Ca4TiN4 (P-1) by GGA-PBEsol → unit-cell volume (18 atoms) 277.2 Å³
orthorhombic NbPb₂ScO₆ (Amm2) by PET-OMAD-S (machine-learned potential) → unit-cell volume 274.2 Å³, number of atoms in the cell 20
trigonal PtHfSe₂Te₂ (P3m1) by rev-vdW-DF2 → unit-cell volume (6 atoms) 154.0 Å³
cubic In₄Sb₃N (P4̄3m) by PET-OMAD-S (machine-learned potential) → unit-cell volume 229.4 Å³, number of atoms in the cell 8
tetragonal CaBiWO₈As (I4̄) by HSE06 → unit-cell volume 305.3 Å³, number of atoms in the cell 24, volume per atom 12.72 Å³
CaAs3 (P-1) by r2SCAN+rVV10 → unit-cell volume (8 atoms) 183.4 Å³, volume per atom 22.92 Å³
trigonal Ga₂Mo₃Ta₃C₄ (P3m1) by PET-OMat-S (machine-learned potential) → unit-cell volume 155.0 Å³, number of atoms in the cell 12
hexagonal RuB (P6̄m2) by SCAN+rVV10 → unit-cell volume 19.87 Å³, number of formula units Z 1
monoclinic PdNi₃Ag₃O₈ (C2/m) by r2SCAN+U → unit-cell volume 370.2 Å³, number of formula units Z 2, volume per atom 12.34 Å³
tetragonal Al₈Fe₄Lu (I4/mmm) by r²SCAN → unit-cell volume 373.4 Å³, number of formula units Z 2
MgIn2Se2S2 (C2) by HSE06 → unit-cell volume 380.7 Å³, number of formula units Z 2
rhombohedral NbTi₃B₃O₁₃ (R3) by r²SCAN → unit-cell volume (hexagonal axes, Z = 3) 592.8 Å³, volume per atom 9.880 Å³